Computed values

AsDyS (Pnma) was studied in r2SCAN + spin-orbit coupling (remark: The undoped crystal's own electrons and holes change the coefficient by 10 μV/K or more up to 10¹⁹ per cm³ at 300 K, up to 10¹⁹ at 600 K and up to 10²⁰ at 900 K, and the second set's often at heavier doping and lower temperature too. Those values, of which some even have their sign reversed, hang on the gap, and on giving electrons and holes the same relaxation time. r2SCAN usually makes a gap too narrow. In the DFT code and without spin-orbit coupling, HSE06 gives these bands a gap of 0.03 eV), where its undoped carriers of each sign (300 K) equals 3.2e+18 per cm³, its undoped carriers of each sign (600 K) equals 1.5e+19 per cm³ and its undoped carriers of each sign (900 K) equals 3.2e+19 per cm³.
As₂SrZn₂ (P3̄m1) was studied in r2SCAN + spin-orbit coupling (remark: The undoped crystal's own electrons and holes change the coefficient by 10 μV/K or more up to 10¹⁹ per cm³ at 900 K, and the second set's often at heavier doping and lower temperature too. Those values hang on the gap, and on giving electrons and holes the same relaxation time. r2SCAN usually makes a gap too narrow. HSE06 gives these bands a gap of 1.05 eV), where its undoped carriers of each sign (300 K) equals 3.5e+13 per cm³, its undoped carriers of each sign (600 K) equals 5e+16 per cm³ and its undoped carriers of each sign (900 K) equals 7.9e+17 per cm³.
Cu₂SSe₃SiZn (Cm) was studied in r2SCAN + spin-orbit coupling (remark: The undoped crystal's own electrons and holes change the coefficient by 10 μV/K or more up to 10¹⁸ per cm³ at 900 K, and the second set's often at heavier doping and lower temperature too. Those values hang on the gap, and on giving electrons and holes the same relaxation time. r2SCAN usually makes a gap too narrow. HSE06 gives these bands a gap of 1.75 eV), where its undoped carriers of each sign (600 K) equals 1.7e+15 per cm³ and its undoped carriers of each sign (900 K) equals 1e+17 per cm³.
Within HSE06 + spin-orbit coupling, Y3O3S (R-3) is found to have a undoped carriers of each sign (900 K) of 7.2e+16 per cm³.